First-principles data

B2 PdMg; r²SCAN; formation energy per atom -0.72 eV/atom